First-principles data

[r²SCAN] RuV2 (I4/mmm, No. 139): ħω_p (r²SCAN) = 5.75 eV, r2SCAN resistivity of a square wire of width 8 nm at room temperature = 21.7 μΩ cm, phonon-limited resistivity at 77 K from the Ziman formula (r2SCAN) = 0.95 μΩ cm, phonon-limited (1/ρ)(dρ/dT) at room temperature from r2SCAN = 0.40 % per K, τ_Drude (300 K, r2SCAN) = 13.1 fs, ratio of the resistivity along the least conductive direction to that along the most conductive = 1.32
[r²SCAN] A15 Ta3Sb: ħω_p (r²SCAN) = 2.55 eV, r2SCAN resistivity of a square wire of width 8 nm at room temperature = 91.7 μΩ cm, phonon-limited resistivity at 77 K from the Ziman formula (r2SCAN) = 10.96 μΩ cm, phonon-limited (1/ρ)(dρ/dT) at room temperature from r2SCAN = 0.35 % per K, Drude scattering time τ at room temperature = 11.8 fs, resistivity anisotropy ρ_max/ρ_min (r2SCAN) = 1
[r²SCAN] BeRh2Hf (Fm-3m, No. 225): ħω_p (r²SCAN) = 2.65 eV, r2SCAN resistivity of a square wire of width 8 nm at room temperature = 68.4 μΩ cm, phonon-limited resistivity at 77 K from the Ziman formula (r2SCAN) = 1.85 μΩ cm, phonon-limited (1/ρ)(dρ/dT) at room temperature from r2SCAN = 0.387 % per K, τ_Drude (300 K, r2SCAN) = 50.5 fs, resistivity anisotropy ρ_max/ρ_min (r2SCAN) = 1